First-principles data

Compound  Symmetry  Method  Result
KBeVTe3  P2_1/m  r2SCAN+rVV10  mean Bader charge on potassium atoms 0.80 e; mean Bader charge on beryllium atoms 1.55 e; mean Bader charge on vanadium atoms 1.18 e; mean Bader charge on tellurium atoms -1.18 e
Ca2PdGa3  Cm  r2SCAN  mean Bader charge on calcium atoms 1.37 e; mean Bader charge on palladium atoms -1.19 e; mean Bader charge on gallium atoms -0.52 e
Hf2Zr2C3  C2/m  r2SCAN  mean Bader charge on hafnium atoms 1.49 e; mean Bader charge on zirconium atoms 1.79 e; mean Bader charge on carbon atoms -2.19 e
BaPtV2O8  P-3  r2SCAN  mean Bader charge on barium atoms 1.69 e; mean Bader charge on platinum atoms 1.82 e; mean Bader charge on vanadium atoms 2.24 e; mean Bader charge on oxygen atoms -1.00 e
Zr4Ni2S  C2/m  r2SCAN  mean Bader charge on zirconium atoms 1.27 e; mean Bader charge on nickel atoms -1.70 e; mean Bader charge on sulfur atoms -1.71 e
Ag3HBr4  P21  r2SCAN+rVV10  mean Bader charge on silver atoms 0.49 e; mean Bader charge on hydrogen atoms 0.24 e; mean Bader charge on bromine atoms -0.43 e
C4H14F4N2O2V  P-1  r2SCAN+rVV10  mean Bader charge on nitrogen atoms -1.14 e; mean Bader charge on hydrogen atoms 0.30 e; mean Bader charge on vanadium atoms 2.23 e; mean Bader charge on carbon atoms 0.27 e; mean Bader charge on oxygen atoms -1.10 e; mean Bader charge on fluorine atoms -0.76 e
BiCuF6  R-3  r2SCAN+U  mean Bader charge on bismuth atoms 2.36 e; mean Bader charge on copper atoms 1.77 e; mean Bader charge on fluorine atoms -0.69 e
Y3Pt2Ga7  Cmmm  r2SCAN  mean Bader charge on yttrium atoms 1.68 e; mean Bader charge on platinum atoms -1.72 e; mean Bader charge on gallium atoms -0.23 e
Sr3Rh2P  R-3c  r2SCAN  mean Bader charge on strontium atoms 1.30 e; mean Bader charge on rhodium atoms -1.39 e; mean Bader charge on phosphorus atoms -1.11 e
HgZrI4  C2/c  r2SCAN+rVV10  mean Bader charge on mercury atoms 0.01 e; mean Bader charge on zirconium atoms 1.98 e; mean Bader charge on iodine atoms -0.50 e
ZrAgSi  P-6m2  r2SCAN  mean Bader charge on zirconium atoms 1.46 e; mean Bader charge on silver atoms -0.85 e; mean Bader charge on silicon atoms -0.61 e